PW91 run on LiMg2 (P63/mmc) finished: unit cell volume (Z = 2) = 130.8 Å³
SCAN run on Mg3Sc3Zn2Al (P-62m) finished: unit cell volume = 179.7 Å³, number of atoms in the cell = 9
PBEsol run on orthorhombic Sc2AsSe (Pmmn, no. 59) finished: unit cell volume = 158.7 Å³, number of formula units Z = 2
r2SCAN run on rhombohedral Zn2Mg2S3Se (R3m, no. 160) finished: unit cell volume (hexagonal axes) = 525.5 Å³, number of atoms in the cell = 24